First-principles data

Within PBEsol, HfNb2Cu in P4/mmm, No. 123 (remark: without LO-TO splitting) is found to have a maximum zone-center phonon frequency (no LO-TO splitting) of 210 1/cm. Within HSE06, the (11-20) Pt2Pd7 surface in P-31m, No. 162 (t_film = 7.1 Å) is found to have a calculated energy band gap of 0.00 eV. Within sX-LDA, Ca2AgBiS4 in P2/m, No. 10 is found to have a calculated direct band gap of 1.902 eV. Within r2SCAN, Hf2ZrZn in P4/mmm, No. 123 is found to have an average Bader volume of Hf of 21.2 Å^3, an average Bader volume of Zr of 19.3 Å^3 and an average Bader volume of Zn of 20.2 Å^3.